First-principles data

| formula | space group | case | method | remark | result |
|---|---|---|---|---|---|
| Ca2Au2In3Al | Cm | - | DFT-r2SCAN | metallic, and in good metals electrons carry most of the heat | bulk over shear modulus 1.75; longitudinal sound speed 3.91 km/s; transverse sound speed 2.22 km/s; mean sound speed 2.47 km/s; Debye temperature 260 K; minimum lattice thermal conductivity 0.58 W/(m K) |
| Cu2.25Ag0.75PSe4 | Pmn21 | random mixed crystal | DFT-r2SCAN | - | mean nearest neighbour distances (Cu–Se) 2.42 Å; mean nearest neighbour distances (Ag–Se) 2.61 Å |
| Mn2KRb2F7 | I4/mmm | - | r²SCAN+U | - | electron effective mass 0.52 electron masses |
| Hg4SSeTe2 | I-42m | -1.2% [110] uniaxial strain | DFT-PBEsol | - | lowest optical phonon at the zone centre (negative if imaginary) 16.79 cm⁻¹ |